DFT results

Q: What does r2SCAN+rVV10 give for orthorhombic MgSiN2(010) with a tetragonal Ti3Ge(100) overlayer?
A: The shortest distance across is 1.88 Å and the interface dipole is 0.62 eV.